Q: What does BEEF-vdW give for Na substituting for Zr (8-fold site) in ZrNiCuAl (space group P-6m2) (1 in 8) (remark: doubtful: it includes the strain energy of another functional's geometry)?
A: The substitution energy is 2.24 eV.

Q: What does r2SCAN meta-GGA give for LaBaSi₄N₇ (space group P6₃mc) (temp. 300 K)?
A: The κL along a is 3.2 W/(m K), the κL,b is 3.2 W/(m K) and the phonon thermal conductivity parallel to c is 4.2 W/(m K).

Task: estimate the HSE06 hybrid DFT result for Ru₁₀Sr₁₁O₃₃ (space group P1̄).
Answer: calculated band-gap energy 0.68 eV

Task: estimate the r2SCAN+rVV10 with HSE06 band edges result for the AgInS₂(110)/GeS(100) heterojunction.
Answer: VBO (AgInS₂ − GeS) -0.59 eV and CBO (AgInS₂ − GeS) -0.82 eV

Q: What does HSE06 hybrid DFT give for TaCrF₆(101) surface (space group I4/mmm) (outermost layer 2 F, subsurface F, from the bulk band edges)?
A: The surface IP is 5.60 eV.

Task: estimate the rVV10 result for a two-dimensional structure of Ga₂Mg₂S₅ (bilayer, parallel stacking, S over Ga).
Answer: interlayer binding energy Eb of the two sheets 0.319 J m-2

Task: estimate the r2SCAN meta-GGA result for AuCuHf₄ (space group P4/mmm).
Answer: real relative permittivity (n² − k²) at 633 nm 4.8 and ε2 at 633 nm 18

Q: What does DFT-LDA give for Rb2HfCl4Br2 (space group I4/m)?
A: The wavenumber of the lowest-lying optical phonon at the Brillouin zone centre (negative if imaginary) is 33.73 cm⁻¹.

Q: What does r2SCAN+rVV10 give for OsY₄Br₄ (space group C2/c)?
A: The shear modulus G is 21.2 GPa, the modulus of elasticity in tension is 54.4 GPa, the Poisson's coefficient ν is 0.28, the D_calc is 5.64 g/cc, the bulk modulus of elasticity is 41.0 GPa and the universal anisotropic index is 1.4.

Task: estimate the DFT (PBEsol) result for Zn₃Hg₂Se₂STe₂ (space group P1) (P1 chemical order, 59% hetero-pairs).
Answer: relative energy taking the Cm atomic ordering with 46% unlike-species pairs as zero 1.639 meV atom⁻¹

Task: estimate the vdW-DF-C09 result for rhombohedral LaFeO3 (space group R-3c) (+1.2% biaxial strain in the (0001) plane).
Answer: density of states within about 0.2 eV of the Fermi energy 0.609 states/eV per atom, electron spin polarization in an energy window around EF -49.72 % and maximum site-projected spin moment 3.138 μB
In the lab, unstrained LaFeO3 (Pnma) shows an ordered moment of 4.6 μB (for Fe).

Task: estimate the r2SCAN+rVV10 with HSE06 band edges result for the Ca₃Ti₂O₇(100)/BaO(100) heterojunction.
Answer: VBO (Ca₃Ti₂O₇ − BaO) -0.619 eV and CBO (Ca₃Ti₂O₇ − BaO) 0.187 eV

Task: estimate the AM05 result for PdBaAs (space group P6̄m2).
Answer: atomic volume 25.5 Å³/atom

Q: What does r2SCAN meta-GGA give for In₂Ni₄Sr₃ (space group C2/m)?
A: The volume-normalized absorption cross section of a small nanosphere in water (400–700 nm) is 25 μm²/μm³ and the volume-normalized absorption cross section of a small nanosphere in water (700–1350 nm) is 6.8 μm²/μm³.

Task: estimate the DFT (PBEsol) result for TaCdNO₂ (space group P4mm).
Answer: atomic volume 12.9 Å³/atom

Q: What does HSE06 hybrid DFT give for GaAuCuLaGe (space group P4̄m2) (m/n superlattice, m = 2, n = 2)?
A: The density of states within about 0.4 eV of the Fermi energy is 0.318 states/eV per atom.

Task: estimate the r2SCAN + spin-orbit coupling result for LuCsP₂O₇ (space group P2₁/c).
Answer: energy separation of the spin-split valence bands 0.00 meV, valence-band linear Rashba/Dresselhaus spin-splitting coefficient 0.00 eV Å, conduction-band spin splitting 0.00 meV and coefficient α of the linear-in-k spin splitting in the conduction band 0.00 eV Å

Q: What does r2SCAN meta-GGA give for CuNi4S8 (space group F-43m)?
A: The interband part of Im ε(ω) at a photon energy of 3 eV is 11 and the interband part of Im ε(ω) at a photon energy of 5 eV is 4.3.

Task: estimate the r2SCAN meta-GGA result for Al₂YLa (space group Amm2).
Answer: 450 nm reflectance 51 %, 550 nm reflectance 48 %, 633 nm reflectance 49 % and 650 nm reflectance 49 %

Q: What does r2SCAN+rVV10 give for ordered Ba₃As₁.₅P₀.₅ (space group P2₁/c)?
A: The Pugh's ratio B/G is 4.36, the compressional wave velocity is 2.88 km/s, the speed of sound (transverse waves) is 1.21 km/s, the average elastic wave velocity vm is 1.37 km/s, the Debye characteristic temperature is 119 K and the minimum lattice thermal conductivity is 0.25 W/(m K).

Task: estimate the r2SCAN+rVV10 result for (H3O)SbF6 (space group I213).
Answer: n(Sb 5s) per atom summed over filled states 0.6, DOS-weighted average of E − E_VBM over occupied Sb 5s states -6.70 eV, n(Sb 5p) per atom summed over filled states 0.8, DOS-weighted average of E − E_VBM over occupied Sb 5p states -3.47 eV, n(O 2p) per atom summed over filled states 4.9 and DOS-weighted average of E − E_VBM over occupied O 2p states -4.12 eV

Q: What does r2SCAN meta-GGA give for Hf₂CaSrO₆ (space group Pmc2₁)?
A: The εs is 29.0.

Q: What does r2SCAN+rVV10 give for tetradymite-type Bi₂TeSe₂(0001) surface?
A: The surface IP is 5.85 eV.

Q: What does r2SCAN meta-GGA give for AlLiNa₂P₂ (space group Cmce)?
A: The hole effective mass along [100] is 0.54 mₑ, the hole eff. mass (c direction) is 0.64 mₑ and the m*h,b is 4.0 mₑ.